DFT results

[AMSET (on HSE06's bands)] B1 yttrium(III) nitride: mobility of electrons in the photodiode = 472.0 cm²/(V s), mobility of holes in the photodiode = 144.9 cm²/(V s)
[AMSET (on HSE06's bands)] rhombohedral Tl4Ge8S3 [#166], wavelength: 850, thickness: 1500, diameter: 20, bias: 2, gap: G0W0, bands: hse06: mobility of electrons in the photodiode = 569.0 cm²/(V s), mobility of holes in the photodiode = 52.0 cm²/(V s)